Computed values

Crystal	Space group	Method	Result
Li2BaCu2P2	P6_3/mmc	HSE06	unit cell volume (14 atoms) 244.7 Å³; volume per atom 17.48 Å³
HgRh2Se4	Fd-3m	r2SCAN	unit cell volume 1231 Å³; number of formula units Z 8
Sc2Ni2Al	P4/mbm	r2SCAN	unit cell volume 159.6 Å³; number of atoms in the cell 10
SrCaTb2Co2Ru2Si4	P2221	r2SCAN	unit cell volume 483.1 Å³; number of formula units Z 2
Ti2Mo5	C2/m	r2SCAN	unit cell volume 219.1 Å³; number of formula units Z 2
Y4Mg3Fe2	P2/m	r2SCAN	unit cell volume 222.8 Å³; number of atoms in the cell 9; volume per atom 24.75 Å³
Ga8PAs7	R3m	r2SCAN	unit cell volume (hexagonal axes) 1076 Å³; number of atoms in the cell 48
Hg2CdZnS4	Pmm2	r2SCAN	unit cell volume (8 atoms) 192.9 Å³
Pd2Au5Hg2	C2/m	PET-OMAD-S (machine-learned potential)	unit cell volume (Z = 2) 305.6 Å³; volume per atom 16.98 Å³
Bi15Mg32VO72	P3	r2SCAN	unit cell volume (Z = 1) 1368 Å³
HfTaCo2H6	Amm2	r2SCAN	unit cell volume 146.4 Å³; number of atoms in the cell 20
MgAg2TiS4	I-4	OFR2	unit cell volume (Z = 2) 354.0 Å³; volume per atom 22.12 Å³
MnFe3PdNi3	Imm2	PBEsol	unit cell volume 185.0 Å³; number of atoms in the cell 16
In3AsSb2	Imm2	revPBE	unit cell volume 422.8 Å³; number of atoms in the cell 12
Ga7P4N3	R3m	r2SCAN	unit cell volume (hexagonal axes, Z = 3) 684.5 Å³; volume per atom 16.30 Å³
InAl2As3	P3m1	BLYP	unit cell volume 161.8 Å³; number of atoms in the cell 6
Si3CGe2	I-4m2	HSE06	unit cell volume 204.6 Å³; number of atoms in the cell 12
Sn6SiC5	Cm	PBEsol	unit cell volume (Z = 2) 435.4 Å³; volume per atom 18.14 Å³
TaSeS2	P2_1/m	vdW-DF3-opt2	unit cell volume (Z = 4) 309.9 Å³
LaRhGe	I4_1md	PET-OMat-S (machine-learned potential)	unit cell volume (Z = 4) 275.1 Å³
BeAg2TiSe4	I-4	SevenNet-0 (machine-learned potential)	unit cell volume (Z = 2) 385.2 Å³
YAlTiO5	Pbam	r2SCAN	unit cell volume 349.8 Å³; number of formula units Z 4
Nb5Ni4P4	I4/m	r2SCAN	unit cell volume 346.3 Å³; number of formula units Z 2
Li2LuYO4	Pmc21	HSE06	unit cell volume (Z = 2) 192.3 Å³